Calculations on MoPd in Pmma with r²SCAN yield a cell volume of 59.88 Å³ and a number of formula units Z of 2.

Calculations on LiNO3 in R-3c with GGA-PBEsol yield a unit cell volume (hexagonal axes, 30 atoms) of 283.4 Å³.

With rVV10, we obtain for C5H10N2O2 in C2/c a cell volume V (76 atoms) of 556.7 Å³.

Calculations on YZr2NiCu2Al3 in Amm2 with r²SCAN yield a unit cell volume (18 atoms) of 306.7 Å³.

With GGA-PBEsol, we obtain for Ga2NAs in Pmc21 a volume of the unit cell (Z = 2) of 130.5 Å³ and a volume per atom of 16.32 Å³.

With MACE-MPA-0 (machine-learned potential), we obtain for TiW in Cmmm a cell volume V (4 atoms) of 64.29 Å³.

Calculations on B1 AlN with r²SCAN yield a unit cell volume (8 atoms) of 65.63 Å³.

With HISS+SOC, we obtain for Na2Ca2SbBi in P4mm a conventional cell volume (Z = 1) of 216.7 Å³.

With GGA-PBEsol, we obtain for CoNiGaGe2 in P3m1 a cell volume of 68.15 Å³ and a number of atoms in the cell of 5.

With N12, we obtain for Hf2Co3Si4 in P-3m1 a cell volume (9 atoms) of 131.3 Å³ and a volume per atom of 14.59 Å³.

With HSE03, we obtain for Na2BeGeSe4 in I-4 a unit cell volume of 390.4 Å³ and a number of atoms in the cell of 16.

Calculations on TiAl in P3m1 with GGA-PBEsol yield a cell volume (10 atoms) of 163.5 Å³.

With GGA-PBE, we obtain for MoPd3 in I4/mmm a unit cell volume of 120.9 Å³ and a number of formula units Z of 2.

Calculations on KIO2F2 in P21 with r2SCAN+rVV10 yield a unit cell volume of 399.4 Å³, a number of atoms in the cell of 24 and a volume per atom of 16.64 Å³.

With MS0, we obtain for Al2Se2Te in I41md a cell volume of 588.6 Å³, a number of formula units Z of 4 and a volume per atom of 29.43 Å³.

With HSE, we obtain for AgIn3P2Te2 in P-4m2 a cell volume V (Z = 1) of 236.7 Å³.

Calculations on CoPtNi6 in P4/mmm with SevenNet-l3i5 (machine-learned potential) yield a volume of the conventional unit cell of 91.98 Å³ and a number of formula units Z of 1.

Calculations on YSBr in Pmmn with optB86b-vdW yield a unit cell volume (Z = 2) of 173.7 Å³.

With HSE06+D3, we obtain for GaCl3 in P-1 a unit cell volume of 247.0 Å³, a number of atoms in the cell of 8 and a volume per atom of 30.88 Å³.

With rigid-ion Morse (force field), we obtain for 2H delafossite CuAlO2 a unit cell volume of 78.72 Å³ and a number of atoms in the cell of 8.

With PBE+D3, we obtain for Cd2STe in P3m1 a unit cell volume of 240.1 Å³ and a number of atoms in the cell of 8.

Calculations on Hf2CdC in Cmcm with r²SCAN yield a unit-cell volume of 272.8 Å³, a number of formula units Z of 4 and a volume per atom of 17.05 Å³.

With r²SCAN, we obtain for GaP in Pa-3 a unit cell volume of 299.4 Å³ and a number of formula units Z of 8.

Calculations on TiNbCoNiSi2 in Pmc21 with r²SCAN yield a volume of the unit cell (12 atoms) of 156.8 Å³ and a volume per atom of 13.07 Å³.